First-principles data

Crystal  Space group  Theory  Computed E_g^dir [eV]  Computed E_g^SOC [eV]  Computed minimum vertical band gap in the presence of SOC [eV]
KPbInCl6  P-31c  HSE06  4.87  4.65  4.71